formula & space group & case & functional & remark & result \\
\hline
orthorhombic Cu$_2$CdSnTe$_2$S$_2$ & Fmm2 & Cd monovacancy & r²SCAN+rVV10 with HSE06 band edges & - & transition level above valence band (0/-1) 0.03 eV; transition level below conduction band (0/-1) 0.53 eV; transition level above valence band (-1/-2) 0.12 eV; transition level below conduction band (-1/-2) 0.44 eV \\
amorphous Zr$_{18.18}$Al$_{18.18}$O$_{63.64}$ & - & In atom occupying an Al site, site-averaged & HSE06 & this method failed its lab check; a learned potential made the glass & transition level above valence band (0/-1) 4.63 eV; transition level below conduction band (0/-1) 0.65 eV; transition level above valence band (-1/-2) 4.02 eV; transition level below conduction band (-1/-2) 1.25 eV; transition level above valence band (0/-2) 4.32 eV; transition level below conduction band (0/-2) 0.95 eV \\
zinc-blende GaAs & F-43m & I on As's site & r²SCAN with HSE06 band edges & - & transition level above valence band (+2/+1) 1.33 eV; transition level below conduction band (+2/+1) 0.02 eV; transition level above valence band (+1/0) 1.33 eV; transition level below conduction band (+1/0) 0.02 eV \\
two-layer pseudowollastonite (CaSiO$_3$) & - & Cl atom occupying an O lattice site, crystallographic site 8f, atomic coordinates (0.23, 0.4, 0.39) & HSE06 & - & transition level above valence band (+1/-1) 4.69 eV; transition level below conduction band (+1/-1) 1.85 eV \\
trigonal AlSiSe$_3$ & P$\bar{3}$1m & P atom occupying a Se lattice site & r²SCAN+rVV10 with HSE06 band edges & - & transition level above valence band (+1/0) 0.39 eV; transition level below conduction band (+1/0) 2.12 eV; transition level above valence band (0/-1) 0.97 eV; transition level below conduction band (0/-1) 1.54 eV \\
orthorhombic Cu$_2$CdSiTe$_2$Se$_2$ & Fmm2 & N atom occupying a Se lattice site & r²SCAN+rVV10 with HSE06 band edges & - & transition level above valence band (0/-1) 0.04 eV; transition level below conduction band (0/-1) 1.14 eV \\
monoclinic TaOI$_2$ & C2/m & Ta monovacancy & r²SCAN+rVV10 with HSE06 band edges & further charges may be stable & transition level above valence band (-1/-2) 1.25 eV; transition level below conduction band (-1/-2) 0.42 eV; transition level above valence band (-2/-3) 1.31 eV; transition level below conduction band (-2/-3) 0.37 eV \\
tetragonal MgGa$_2$GeN$_4$ & I$\bar{4}$2m & Ga antisite on the Ge site & r²SCAN with HSE06 band edges & further charges may be stable & transition level above valence band (0/-1) 0.82 eV; transition level below conduction band (0/-1) 2.61 eV \\